With HISS, we obtain for Ir3Al3Si (R-3m, No. 166) a cell volume V (hexagonal axes, 21 atoms) of 301.8 Å³.

With HSE06 hybrid DFT, we obtain for Y2SSe2 (Immm, No. 71) a cell volume V of 278.2 Å³, a number of atoms in the cell of 10 and a volume per atom of 27.82 Å³.

With DFT (PBEsol), we obtain for AcPt3 (Pm-3m, No. 221) a unit-cell volume (4 atoms) of 76.68 Å³.

Calculations on Ca2NiCoN2 (Pmmm) with r2SCAN meta-GGA yield a unit cell volume (6 atoms) of 88.62 Å³.

With DFT (PBEsol), we obtain for K2SnI6 (Fm-3m, No. 225) a unit cell volume of 1483 Å³, a number of formula units Z of 4 and a volume per atom of 41.20 Å³.

Calculations on Mo2SeTe3 (P3m1, No. 156) with PBE+D3(BJ) yield a volume of the conventional unit cell (6 atoms) of 137.7 Å³.

With PET-OMat-S (machine-learned potential), we obtain for NaAgLiSb (P63mc) a unit cell volume of 179.7 Å³ and a number of formula units Z of 2.

Calculations on NiPt3 (R-3m, No. 166) with DFT (PBEsol) yield a unit cell volume (hexagonal axes, Z = 3) of 167.8 Å³ and a volume per atom of 13.98 Å³.

With r2SCAN meta-GGA, we obtain for Na7AsTe2 (I4/mmm) a volume of the unit cell of 562.2 Å³, a number of atoms in the cell of 20 and a volume per atom of 28.11 Å³.

With r2SCAN meta-GGA, we obtain for ZnAl2As4 (P2_1, No. 4) a volume of the conventional unit cell of 649.3 Å³ and a number of formula units Z of 4.

With DFT (PBEsol), we obtain for Ti4SnSiN2 (P-6m2, No. 187) a unit cell volume of 104.3 Å³, a number of atoms in the cell of 8 and a volume per atom of 13.03 Å³.

With LAK, we obtain for B20 RuSi a unit cell volume of 106.9 Å³ and a number of atoms in the cell of 8.

With r2SCAN meta-GGA, we obtain for KLi2SiF8 (P-1, No. 2) a volume of the unit cell of 147.0 Å³ and a number of atoms in the cell of 12.

Calculations on GaBP2 (Cm, No. 8) with r2SCAN meta-GGA yield a unit cell volume (16 atoms) of 250.4 Å³.

Calculations on antifluorite K2Se with DFT-LDA yield a cell volume V of 411.4 Å³ and a number of formula units Z of 4.

Calculations on MoRu2B4 (Immm, No. 71) with SevenNet-l3i5 (machine-learned potential) yield a cell volume (Z = 2) of 132.1 Å³ and a volume per atom of 9.433 Å³.

Calculations on LiCdCl3 (P2_1/m, No. 11) with r2SCAN meta-GGA yield a unit cell volume (10 atoms) of 238.7 Å³ and a volume per atom of 23.87 Å³.

With BEEF-vdW, we obtain for LaInGaAl2 (Cmcm, No. 63) a unit cell volume of 456.6 Å³ and a number of formula units Z of 4.

With DFT (PBEsol), we obtain for Sr3Ga4 (Immm) a cell volume of 391.3 Å³ and a number of atoms in the cell of 14.

With r2SCAN+U, we obtain for K3CrO4 (Pnma, No. 62) a unit cell volume of 544.3 Å³ and a number of atoms in the cell of 32.

With DFT (PBEsol), we obtain for stannite Cu2ZnSnSe4 a volume of the unit cell of 363.5 Å³ and a number of atoms in the cell of 16.

With HSE06 hybrid DFT, we obtain for HfAgGa (Amm2, No. 38) a volume of the conventional unit cell (Z = 2) of 108.4 Å³.

With DFT (PBEsol), we obtain for Mg3Sn (P6_3/mmc, No. 194) a unit-cell volume (Z = 2) of 176.8 Å³.

With r2SCAN+rVV10, we obtain for MgNi5As4 (I41md) a volume of the conventional unit cell of 1122 Å³ and a number of formula units Z of 8.

Calculations on stannite Cu2HgGeS4 with r2SCAN meta-GGA yield a cell volume V of 318.5 Å³, a number of atoms in the cell of 16 and a volume per atom of 19.91 Å³.

With HSE06 hybrid DFT, we obtain for Rb3CoH6 (Fm-3m) a volume of the unit cell of 623.2 Å³, a number of atoms in the cell of 40 and a volume per atom of 15.58 Å³.

With r2SCAN meta-GGA, we obtain for CsCl-type RbBr a cell volume of 70.37 Å³ and a number of atoms in the cell of 2.

With PET-OMAD-S (machine-learned potential), we obtain for ZrGeO4 (I-4m2, No. 119) a conventional cell volume of 148.9 Å³ and a number of atoms in the cell of 12.

With DFT (PBEsol), we obtain for NaCl-type ThN a unit-cell volume (Z = 4) of 134.6 Å³.

With rVV10, we obtain for LiCrGe2O6 (P21/c) a cell volume V (Z = 4) of 447.6 Å³.

Calculations on AgCu2Al (Pmm2) with r2SCAN+rVV10 yield a unit cell volume (Z = 1) of 53.96 Å³ and a volume per atom of 13.49 Å³.

Calculations on LuBiSc2O6 (P4/mmm, No. 123) with MACE-MPA-0 (machine-learned potential) yield a conventional cell volume of 131.2 Å³ and a number of atoms in the cell of 10.